LaPt2GaSi (P4/nmm) | r2SCAN | ratio of absorption cross-section to particle volume for a small sphere suspended in water at wavelengths of 400 to 700 nm 23 μm²/μm³ | ratio of absorption cross-section to particle volume for a small sphere suspended in water at wavelengths of 700 to 1350 nm 6.7 μm²/μm³
CdRhNiHg (F-43m), with the lattice vectors of CdRhNiIn | rMS-RPBEl | theoretical band-gap energy 0.0 eV
MoCrFe4 (F-43m) | r2SCAN | net spin moment 2.0 μB/atom
film of cubic HfO2 (111) on tetragonal TaBO4 (100) | r²SCAN+rVV10 | work of separation per unit area 1.97 J/m2 | minimum interfacial distance 1.94 Å | interface dipole -0.914 eV
InGa2Bi2 (P4/mbm) | r²SCAN+rVV10 | interband contribution to ε_2 at 0.5 eV 190 | interband contribution to ε_2 at 0.75 eV 149 | interband contribution to ε_2 at 1 eV 88 | interband contribution to ε_2 at 1.25 eV 75 | interband contribution to ε_2 at 1.5 eV 54 | interband contribution to ε_2 at 2 eV 35
ferroelectric LiNbO3 (R3c), Co on Nb's site | r²SCAN with HSE06 band edges (remark: further charges may be stable) | (0/+) donor level above the valence band 1.61 eV | (0/+) donor level below the conduction band 3.42 eV
vanadium ditelluride (P-3m1) | vdW-DF2 (remark: without LO-TO splitting) | top zone-centre optical mode 217 1/cm
Y2GeTaN5 (Cmc2_1) | HSE06 + spin-orbit coupling | intrinsic Seebeck coefficient along the a axis at 600 K -664 μV K⁻¹ | intrinsic Seebeck coefficient along the a axis at 900 K -500 μV K⁻¹
film of hexagonal YSi2 (10-10) on orthorhombic InGaN2 (100) [wurtzite (11-20)] | r²SCAN+rVV10 (remark: this method failed a lab check: work of separation) | work of separation per unit area 2.33 J/m2
MgCoZn11 (C2/m) | r2SCAN | logarithmic volume derivative of the magnetic moment 8.18 | bulk modulus −V(∂P/∂V) 90.1 GPa
potassium triniobate (Cmcm), T/K = 300 | r2SCAN | median group velocity of heat-carrying phonons along the direction of lowest thermal conductivity 2.1 km s⁻¹ | τ_median of heat carriers along the axis of smallest κ 27 ps
Hf2TcZn (Fm-3m) | r2SCAN | net spin moment 0.0 μB/atom
MgAu on GaAs(001) | r2SCAN | interfacial energy 0.78 J/m2
Cd2Zn2SeS3 (C2) | PET-MAD-S 1.6 (machine-learned potential) | lowest optical phonon frequency at Γ (imaginary shown as negative) 61.60 1/cm
TiMnIrSi (F-43m) | r2SCAN | maximum polar-mode LO frequency ω_LO 404 1/cm
copper (Fm-3m), dilute Ti solute | r2SCAN (remark: it replaces Cu) | solution energy relative to the elemental solute 0.36 eV | solution energy at the solubility limit 0.81 eV | volume change ΔV 5.3 Å³ per solute atom | strongest impurity–vacancy binding energy (vacancy on a neighbouring site) 0.09 eV
film of tetragonal Sr2Nb5O9 (001) on cubic Cu2O (110) | r²SCAN+rVV10 | minimum interfacial distance 1.78 Å
C36H36N2Si2 (P-1) | r²SCAN+rVV10 | K_0 12 GPa
Nb2Mo (I4/mmm), (001) surface, 4.9 Å film | LDA | theoretical band-gap energy 0.0 eV
LaMg3Zn3 (P6_3/m) | r2SCAN | V_zz at the La nucleus -7.32 ×10²¹ V/m² | asymmetry parameter of the electric field gradient at La 0.00 | magnitude of C_Q(La) 36.5 MHz | La NQR frequency ν_NQR (highest line) 7.81 MHz | V_zz at the Mg nucleus -0.58 ×10²¹ V/m² | asymmetry parameter of the electric field gradient at Mg 0.56
HoS (Fm-3m), (100) surface, ending in HoS over HoS | r2SCAN | half the trace of the surface stress tensor (tensile positive) 1.8 N/m
hP16-tungsten triboride | r2SCAN | ħω_p (intraband, unscreened) 2.94 eV | smallest principal value of unscreened ħω_p 2.57 eV | solar absorptance α_s (opaque) 52 % | visible transmittance T_vis at a film thickness of 10 nm 28 % | hyperbolic bandwidth 0.04 eV | mean imaginary dielectric constant ε₂ due to interband transitions at wavelengths of 800 to 2500 nm 15
K4(H3PO4)(HSO4)2(SO4) (P1) | r2SCAN | energy above the ground-state hull 0.0 meV/atom | cohesive energy of the solid 4.26 eV/atom | D_calc 2.34 g/cm³
NaTbS2 (R-3m), electrons | r²SCAN + spin-orbit coupling | S (300 K, doping 1e+18 cm⁻³) -533 μV K⁻¹ | S (300 K, doping 1e+19 cm⁻³) -336 μV K⁻¹ | S (300 K, doping 1e+20 cm⁻³) -154 μV K⁻¹ | S (300 K, doping 1e+21 cm⁻³) -42 μV K⁻¹